DFT results

Crystal & Space group & Functional & Electron density-of-states effective mass [mₑ] & Effective DOS N$_c$ (T = 300 K) [cm^-3] & gap to the next-higher conduction band in the same spin channel [eV] & Hole mass [mₑ] & Density-of-states mass m$_d$* for holes [mₑ] & Valence band effective density of states N$_v$ at 300 K [cm^-3] \\
\hline
Li3CoO3 & P-1 & r²SCAN+U & 14 & 1.4e+21 & 0.02 & 6.8 & 6.3 & 3.9e+20 \\
Li2CoSiO4 & Pmn21 & r²SCAN+U & 17 & 1.8e+21 & 0.00 & 15 & 12 & 1.1e+21 \\